First-principles data

AlPt2Ti (P4/mmm), -2% biaxial strain in the (001) plane by HSE06 hybrid DFT -> wavenumber of the lowest-lying optical phonon at the Brillouin zone centre (negative if imaginary) 79.88 1/cm
ZnMn5 (Cmmm) by PET-OMat-S (machine-learned potential) -> wavenumber of the lowest-lying optical phonon at the Brillouin zone centre (negative if imaginary) 147.3 1/cm
MgTaCu2 (P4/mmm), on the lattice of MgTaRu2 by DFT (PBEsol) -> wavenumber of the lowest-lying optical phonon at the Brillouin zone centre (negative if imaginary) 138.7 1/cm
Pt4SiGe (Imma) by MACE-MPA-0 (machine-learned potential) -> wavenumber of the lowest-lying optical phonon at the Brillouin zone centre (negative if imaginary) -61.11 1/cm
B19 PtV, +1.6% uniaxial strain along [010] by optB88-vdW -> wavenumber of the lowest-lying optical phonon at the Brillouin zone centre (negative if imaginary) 72.55 1/cm
Zn2Ge2P3Sb (C2), -2.4% uniaxial strain along [010] by r2SCAN meta-GGA -> wavenumber of the lowest-lying optical phonon at the Brillouin zone centre (negative if imaginary) 81.94 1/cm
K5H4Cl (Immm) by HSE06 hybrid DFT -> wavenumber of the lowest-lying optical phonon at the Brillouin zone centre (negative if imaginary) 42.14 1/cm
TiCdCu2S2Te2 (Fmm2), at 2 GPa by MACE-MPA-0 (machine-learned potential) -> wavenumber of the lowest-lying optical phonon at the Brillouin zone centre (negative if imaginary) 43.89 1/cm